DFT (r2SCAN) predicts that Ba2TaVO6 in I4/mmm has a Neel temperature of 104 K, a mean field temperature of 138 K, a Curie Weiss temperature of -148 K, a magnon bandwidth of 38 meV, a fastest magnon speed of 23 km/s and a slowest magnon speed of 16 km/s.
DFT (r2SCAN) predicts that Sr3Fe2MoO9 in P-3m1 has a Neel temperature of 496 K, a mean field temperature of 979 K, a Curie Weiss temperature of -994 K, a magnon bandwidth of 107 meV, a fastest magnon speed of 39 km/s and a slowest magnon speed of 19 km/s.
DFT (r2SCAN) gives GdVO4 (gadolinium orthovanadate) in I41/a a Neel temperature of 2.2 K, a mean field temperature of 3.6 K, a Curie Weiss temperature of -4.5 K, a magnon bandwidth of 0.29 meV, a fastest magnon speed of 0.12 km/s and a slowest magnon speed of 0.07 km/s. Measurements on GdVO4 (I41/amd) find a Néel temperature of 2.49 K.
DFT (r2SCAN) predicts that CrNbO4 (chromium orthoniobate) in Pbcn has a Neel temperature of 31 K, a mean field temperature of 191 K and a Curie Weiss temperature of -194 K.
DFT (r2SCAN) predicts that CsPdF3 in Pm-3m has a Neel temperature of 838 K, a mean field temperature of 1250 K, a Curie Weiss temperature of -1560 K, a magnon bandwidth of 350 meV and a fastest magnon speed of 120 km/s.
DFT (r2SCAN) predicts that AgCrTiS4 in I212121 has a Neel temperature of 59 K, a mean field temperature of 114 K, a Curie Weiss temperature of 65 K, a magnon bandwidth of 38 meV, a fastest magnon speed of 4.5 km/s and a slowest magnon speed of 2.3 km/s.
DFT (r2SCAN) gives TaNbFe in Ima2 a Neel temperature of 603 K, a mean field temperature of 813 K, a magnon bandwidth of 478 meV and a fastest magnon speed of 83 km/s.
DFT (r2SCAN) gives CuMnWO6 in P42nm a Neel temperature of 125 K, a mean field temperature of 191 K, a Curie Weiss temperature of -67 K and a fastest magnon speed of 12 km/s.
r²SCAN+U predicts that CaCo3Si4O12 in P1 has a Neel temperature of 17 K, a mean field temperature of 31 K, a Curie Weiss temperature of 19 K, a magnon bandwidth of 9.1 meV, a fastest magnon speed of 0.73 km/s and a slowest magnon speed of 0.59 km/s.
DFT (r2SCAN) gives ScIrO4 in P21/c a Neel temperature of 313 K, a mean field temperature of 580 K, a Curie Weiss temperature of 231 K, a magnon bandwidth of 327 meV, a fastest magnon speed of 36 km/s and a slowest magnon speed of 18 km/s.
r²SCAN+U gives Fr2KMn2F7 in I4/mmm a Neel temperature of 45 K, a mean field temperature of 87 K, a Curie Weiss temperature of -93 K, a magnon bandwidth of 9.0 meV and a fastest magnon speed of 3.7 km/s.
r²SCAN+U gives GaMoO4 in I41md a Neel temperature of 20 K, a mean field temperature of 32 K, a Curie Weiss temperature of -41 K, a magnon bandwidth of 21 meV, a fastest magnon speed of 6.5 km/s and a slowest magnon speed of 2.7 km/s.
r²SCAN+U gives Na3LiMn2O6 in C2/m a Neel temperature of 30 K, a mean field temperature of 64 K, a Curie Weiss temperature of -33 K, a magnon bandwidth of 12 meV, a fastest magnon speed of 4.0 km/s and a slowest magnon speed of 0.34 km/s.
r²SCAN+U predicts that calcite-type FeBO3 in R-3c has a Neel temperature of 304 K, a mean field temperature of 413 K, a Curie Weiss temperature of -460 K, a magnon bandwidth of 43 meV, a fastest magnon speed of 16 km/s and a slowest magnon speed of 13 km/s. As measured, it has a Néel temperature of 348 K (single crystal, approximate).
r²SCAN+rVV10 predicts that KTl2OsBr8 in P2/m has a Neel temperature of 122 K, a mean field temperature of 298 K, a Curie Weiss temperature of -298 K, a magnon bandwidth of 62 meV and a fastest magnon speed of 60 km/s.
r²SCAN+U predicts that Zn2V3O8 in R-3m has a Neel temperature of 48 K, a mean field temperature of 87 K, a Curie Weiss temperature of 81 K, a magnon bandwidth of 69 meV, a fastest magnon speed of 2.6 km/s and a slowest magnon speed of 1.1 km/s.
r²SCAN+U predicts that KMoP2O7 in P21/c has a Neel temperature of 5.3 K, a mean field temperature of 8.8 K, a Curie Weiss temperature of -3.7 K, a magnon bandwidth of 2.0 meV, a fastest magnon speed of 0.70 km/s and a slowest magnon speed of 0.18 km/s.
DFT (r2SCAN) predicts that Mo5Cr4 in I4/mmm (remark: The state that began with all its spins parallel has lost its moments, and lies 208 meV per spin above this order in r2SCAN, which is far less than parallel spins do in the model. So its spins don't follow the model, and none of these values can be relied on) has a Neel temperature of 1850 K, a mean field temperature of 2610 K, a Curie Weiss temperature of -2250 K and a magnon bandwidth of 920 meV.